DFT results

| crystal | space group | case | method | remark | result | experimental value |
|---|---|---|---|---|---|---|
| Na2GeSe3 | Cmc21 | - | r2SCAN+rVV10, without spin-orbit coupling, averaged at 300 K, over all directions | - | average hole effective mass 1.16 m_0 | - |
| Ca2Al2SiO7 | P-421m | - | r2SCAN shifted to the HSE06 gap | - | real part of the refractive index at 589 nm with the electric field perpendicular to c 1.68; refractive index along the c axis at 589 nm 1.67 | refractive index 1.669 (gehlenite, at 589 nm, in the basal plane), refractive index 1.658 (gehlenite, single crystal, at 589 nm, along c, synthetic) |
| Mn2BrCl3 | #12 | - | HSE | - | calculated bandgap 4.28 eV | - |
| SiOS | #217 | - | r²SCAN | - | calculated E_g^dir 5.05 eV | - |
| scandium titanium rhodium boride Sc2TiRh5B2 | #127 | conduction-band electrons | r2SCAN + spin-orbit coupling | The undoped crystal's own electrons and holes change the coefficient by 10 μV/K or more up to 10²¹ per cm³ at 300 K, up to 10²¹ at 600 K and up to 10²¹ at 900 K, and the second set's often at heavier doping and lower temperature too. Those values hang on the overlap, and on giving electrons and holes the same relaxation time. r2SCAN can close a real gap | Seebeck coefficient (1e+18 cm⁻³ doping, 300 K) -6 μV K⁻¹; Seebeck coefficient (1e+19 cm⁻³ doping, 300 K) -6 μV K⁻¹; Seebeck coefficient (1e+20 cm⁻³ doping, 300 K) -6 μV K⁻¹; Seebeck coefficient (1e+21 cm⁻³ doping, 300 K) -6 μV K⁻¹ | - |
| Zr5Si3 on In2AsP(001) | - | - | r2SCAN with HSE06 band edges | this method failed a lab check: a barrier's change between two contacts on one III–V crystal; this method failed a lab check: a barrier's change between two nitrides or other such compounds on Si or Ge | E_c − E_F at the interface -0.02 eV; E_F − E_v at the interface 0.77 eV | - |
| Y2PtZn intermetallic | #225 | - | r²SCAN | - | cell volume per atom 21.7 Å3/atom | - |
| BaPtAg2 intermetallic | #160 | - | r²SCAN | - | density of electronic states at ε_F 0.40 per eV per atom | - |
| ScMgIn intermetallic | #189 | (11-20) facet | r²SCAN | - | specific surface energy 1.12 J/m² | - |
| Sr2Cd(BO3)2 | #12 | - | r²SCAN | - | effective electron mass at 10° to the c direction 0.37 m_0; b-axis electron effective mass 0.49 m_0; m_e* (10° from a*) 0.61 m_0 | - |
| Fe2CoNi3 intermetallic | #65 | (010) facet, d_slab = 5.2 Å | HSE | - | WF 4.46 eV | - |
| Mn2Zn6Ga intermetallic | #69 | - | r²SCAN | - | shear modulus μ 46.3 GPa; elastic modulus (E) 118 GPa; Poisson's coefficient ν 0.28; crystallographic density D_x 7.48 g/cm³; incompressibility K 89.6 GPa; universal anisotropy index A^U 0.38 | - |
| PdGe(111) [Pnma] grown on HfN(100) [Fm-3m] | - | - | r2SCAN+rVV10 | - | W_sep 2.27 J/m²; closest atomic contact across the interface 2.15 Å; CPD 2.35 eV | - |
| C2H7N3O3 | #33 | - | r2SCAN+rVV10 | - | B/G ratio 2.24; longitudinal elastic wave velocity (v_l) 5.00 km/s; transverse wave speed c_T 2.64 km/s; Debye-averaged speed of sound 2.95 km/s; characteristic Debye temperature Θ 440 K; κ_ph,min 1.4 W m-1 K-1 | - |
| C11H10O3 | #4 | Cl incorporated on the O sublattice, Wyckoff 2a, (x, y, z) = (0.13, 0.5, 0.02), μ_i fixed by the compound's decomposition products | r2SCAN+rVV10 with HSE06 band edges | - | formation energy in the +1 charge state with the Fermi level at the valence band maximum -0.03 eV; formation energy in the 0 charge state with the Fermi level at the valence band maximum 0.37 eV; formation energy in the -1 charge state with the Fermi level at the valence band maximum 2.89 eV | - |
| CsNp2O7 | Pm | - | r2SCAN+U | - | max. atomic-sphere spin moment m_s 0.89 μ_B | - |
| K2TeClF5 | #14 | - | r²SCAN | - | density of states effective mass for electrons 3.7 m_0; effective density of states in the conduction band at 300 K 1.8e+20 cm⁻³; E_CB2 − E_CB1 0.00 eV; effective mass (holes) 37 m_0; valence-band density-of-states effective mass 17 m_0; N_V (300 K) 1.8e+21 cm⁻³ | - |
| CaAl4O7(100) [C2/c]/SrAgP(10-12) [P6_3/mmc] heterostructure | - | - | r2SCAN+rVV10 with HSE06 band edges | - | VBO (film relative to the substrate) -4.53 eV; CBO (film relative to the substrate) 0.40 eV | - |
| barium copper oxide BaCu4O5 | #83 | - | r²SCAN | - | total magnetic moment per atom 0.00 μB per atom | - |
| lanthanum aluminum titanium sulfide La3AlTiS7 | #173 | - | r²SCAN | - | V_zz at the La nucleus -10.8 ×10²¹ V/m²; lanthanum electric field gradient (EFG) asymmetry parameter 0.52; La NQCC (absolute value) 54.0 MHz; highest zero-field quadrupole resonance frequency of the La nuclei 11.3 MHz; V_zz at the Al nucleus -0.178 ×10²¹ V/m²; aluminum electric field gradient (EFG) asymmetry parameter 0.45 | - |
| amorphous HfO2 with a RhTa overlayer | - | - | r²SCAN | a learned potential made the glass | vacuum work function of the separated metal slab 4.20 eV; unrelaxed work of adhesion 2.83 J/m² | - |
| Tl2NiCl2F2 | C2/m | - | r2SCAN+U+rVV10 | - | Bader volume averaged over Tl sites 28.3 Å³; Bader volume averaged over Ni sites 9.7 Å³; Bader volume averaged over Cl sites 26.9 Å³; Bader volume averaged over F sites 12.9 Å³ | - |
| AlB2As3 | #156 | - | HSE | - | calculated E_g (direct) 1.599 eV | - |
| silver zinc oxide Ag2ZnO4 | #88 | - | r2SCAN shifted to the HSE06 gap | - | real part of the refractive index at 589 nm with the electric field perpendicular to c 3.44; refractive index along the c axis at 589 nm 3.56 | - |